Computed values

formula	space group	functional	result
hexagonal Ge3Ir6SiY	P-6m2, hexagonal	DFT (r2SCAN)	density of states at the Fermi energy including spin-orbit interaction 0.33 per eV per atom
tetragonal Ir6MnZn	P4/mmm, tetragonal	DFT (r2SCAN)	density of states at the Fermi energy including spin-orbit interaction 1.00 per eV per atom; E_coh with spin-orbit coupling 5.48 eV atom⁻¹
orthorhombic CaLa2Te3	Immm, orthorhombic	r2SCAN+rVV10	density of states at the Fermi energy including spin-orbit interaction 0.50 per eV per atom
tetragonal Au4CuPd4	I4/mmm, tetragonal	DFT (r2SCAN)	density of states at the Fermi energy including spin-orbit interaction 0.52 per eV per atom
tetragonal MoNi3Pt4	I4/mmm, tetragonal	DFT (r2SCAN)	density of states at the Fermi energy including spin-orbit interaction 1.07 per eV per atom
cubic Ga16Pt7Ti6	Fm-3m, cubic	DFT (r2SCAN)	density of states at the Fermi energy including spin-orbit interaction 0.36 per eV per atom
tetragonal HgSb4Sn2Zn	I-4, tetragonal	r2SCAN+rVV10	density of states at the Fermi energy including spin-orbit interaction 0.00 per eV per atom
tetragonal CoIr2NiTa2Zn2	P-4m2, tetragonal	DFT (r2SCAN)	density of states at the Fermi energy including spin-orbit interaction 0.44 per eV per atom; E_coh with spin-orbit coupling 5.43 eV atom⁻¹